Calculated properties

At the HSE06 level, Mg2Bi2O7 (C2/m, No. 12) shows a mean atomic volume of 14.7 Å3/atom.

According to r2SCAN with HSE06 band edges, Mo on the Zn site (Mo_{Zn}) in double perovskite Ba2ZnMoO6 has a zero-phonon transition energy for hole capture by the q = +1 defect of 3.14 eV, a reorganisation energy λ for hole capture by a centre of charge +1 of 0.77 eV, a ⟨ħω⟩ (h⁺ capture, initial q = +1) of 59 meV, a lower bound on the Huang–Rhys factor S for hole capture in charge state +1 of 12.9, a classical barrier for nonradiative hole capture in charge state +1 of 1.83 eV and a PL peak position for radiative hole capture by the +1 charge state of 2.37 eV.

At the BEEF-vdW level, WSnS2Se2 (P-3m1, No. 164) shows a computed electronic band gap of 0.00 eV.

At the HSE06+SOC level, holes in BaAu2SiS4 (I222) shows a thermoelectric power (TEP) at 900 K with doping of 1e+18 per cubic centimetre of 549 μV/K, a thermoelectric power (TEP) at 900 K with doping of 1e+19 per cubic centimetre of 352 μV/K and a thermoelectric power (TEP) at 900 K with doping of 1e+20 per cubic centimetre of 167 μV/K.

At the r2SCAN level, La3Pt (Pnma, No. 62) shows a computed electronic band gap of 0.00 eV.

At the r2SCAN+rVV10 level, non-crystalline germanium-arsenic-tellurium (30 at.% Ge, 34 at.% As and 36 at.% Te) (remark: a learned potential made the glass) shows a mass density of 5.232 g/cm3, a modulus of elasticity in tension of 27.645 GPa, a mean coordination number of 2.960, an average bond length d_avg of 2.579 Å and a formation energy of 0.076 eV/atom.

According to r2SCAN+U, SrCaMnGaO5 (C2, No. 5) has a VB effective density of states at 300 K of 9.5e+19 cm⁻³, a valence-band separation E_v1 − E_v2 within the VBM spin channel of 0.65 eV and a splitting between the highest spin-up and highest spin-down valence states of 0.11 eV.

According to r2SCAN+rVV10, Rb3Pd4F12 (Im-3m, No. 229) has a largest atom-resolved magnetic moment of 0.90 μB, a magnetization of 0.00 T, an absolute spin polarisation at the Fermi level of 0.00 % and an energy by which FM order is favored over the best competing order of -125 meV per magnetic atom.

According to r2SCAN+U, Rb4La3PuO8 (R-3m, No. 166) has an occupation n_6d per Pu atom of 1.2, a barycentre of the filled part of the Pu 6d band referenced to the valence band edge E_v of -3.73 eV, an occupation n_5f per Pu atom of 5.2, a barycentre of the filled part of the Pu 5f band referenced to the valence band edge E_v of -0.60 eV, an occupation n_2p per O atom of 4.9 and a barycentre of the filled part of the O 2p band referenced to the valence band edge E_v of -3.29 eV.

According to r2SCAN, a (001)-oriented ZnAl2Se2S2 surface (C2, No. 5) (half a plane of AlSe2 termination above ZnAlS2) has a surface energy γ of 0.72 J m-2.

At the r2SCAN level, BaRu2Ga5 (Immm, No. 71) (+0.5% (001) biaxial strain) shows a cell parameter a of 4.315 Å, a b lattice parameter of 7.153 Å, a c lattice constant of 10.95 Å, a ρ of 6.758 g/cm3, an average nearest-neighbour interatomic distance of 2.575 Å and a distance from gallium to the closest atom in its first coordination shell of 2.355 Å.

At the HSE06 level, Cu2SiSeS2 (Imm2, No. 44) shows a computed electronic band gap of 1.27 eV.